First-principles data

| Formula | Space group | Case | Method | Result | observed |
|---|---|---|---|---|---|
| CePd5Al2 | I4/mmm | - | r2SCAN meta-GGA | energy above the ground-state hull 0.0 meV atom⁻¹; E_coh 4.85 eV per atom; Fermi-level density of states 0.53 per eV per atom; γ_band 10.00 mJ/(mol K²); mass per unit volume 9.30 g/cm3 | Sommerfeld coefficient 56 mJ/(mol K²) (ZrNi2Al5 type) |
| anti-CdI2-type Ti2O | P-3m1 | - | PBEsol+DMFT | Sommerfeld coefficient 3.039 mJ/(mol K²) | - |
| Nb₃Zn | Pm-3m | - | r2SCAN meta-GGA | energy above the ground-state hull 104 meV atom⁻¹; E_coh 5.18 eV per atom; Fermi-level density of states 1.34 per eV per atom; γ_band 12.60 mJ/(mol K²); mass per unit volume 8.41 g/cm3 | - |
| Co₅Cu | Cmmm | +0.75% (100) biaxial strain | PBEsol+DMFT | Sommerfeld coefficient 171.72 mJ/(mol K²) | - |
| C₅Nb₅Ti | C2/m | - | r2SCAN meta-GGA | energy above the ground-state hull 31 meV atom⁻¹; E_coh 7.53 eV per atom; Fermi-level density of states 0.33 per eV per atom; γ_band 8.7 mJ/(mol K²); mass per unit volume 7.26 g/cm3 | - |
| Ba(O2)3 | C2/c | - | r2SCAN meta-GGA | isochoric molar heat capacity at 50 K 54.6 J/(mol K); isochoric molar heat capacity at 100 K 101.5 J/(mol K); isochoric molar heat capacity at 200 K 133.0 J/(mol K); isochoric molar heat capacity at 298 K 143.5 J/(mol K); isochoric molar heat capacity at 600 K 159.6 J/(mol K); isochoric molar heat capacity at 1000 K 168.0 J/(mol K) | - |
| AlC₂LiNb₄ | P-6m2 | - | PBEsol+DMFT | Sommerfeld coefficient 11.032 mJ/(mol K²) | - |
| In₃Rh₂Y₃Zn | P-62m | - | PBEsol+DMFT | Sommerfeld coefficient 11.781 mJ/(mol K²) | - |